[r²SCAN] goethite (FeO(OH)) in Pnma, No. 62: net spin moment = 0.00 μB/atom
[r²SCAN] hexagonal SrMgPd in P6̄2m, No. 189: net spin moment = 0.00 μB/atom
[HSEsol] hexagonal Rb₃W₂Cl₉ in P6₃/mmc, No. 194: net spin moment = 0.00 μB/atom
[r²SCAN] hexagonal NaN₃ in P6/mmm, No. 191: net spin moment = 0.00 μB/atom
[PBE0] cubic ordered CsMg₀.₅Hg₀.₅F₃ in Fm3̄m, No. 225: net spin moment = 0.00 μB/atom
[r2SCAN+U] Ra3CoO5 in P63mc: net spin moment = 0.00 μB/atom
[r²SCAN] tetragonal Pt₃HgZn₂ in P4/mmm, No. 123: net spin moment = 0.00 μB/atom
[r²SCAN] CsCuZrS3 in Cmcm: net spin moment = 0.00 μB/atom
[r²SCAN] GdIrB2 in Pnma (remark: the magnetic order is undecided): net spin moment = 1.75 μB/atom
[r2SCAN+rVV10] tetragonal SrGa₂Cl₈ in I4̄, No. 82: net spin moment = 0.00 μB/atom
[r²SCAN] (101̄1) rhombohedral RhCo surface in R3̄m, No. 166, 9.0 Å slab: net spin moment = 1.34 μB/atom
[r2SCAN+rVV10] monoclinic Ag₂Cr₂O₇ in C2/m, No. 12: net spin moment = 0.00 μB/atom